Computed values

[DFT (r2SCAN)] Au₄Sc₃Ge₂ (P-62m): conventional cell volume = 167.7 Å³, number of atoms in the cell = 9
[SevenNet-l3i5 (machine-learned potential)] CdO (Fm-3m): unit cell volume = 109.7 Å³, number of formula units Z = 4, volume per atom = 13.71 Å³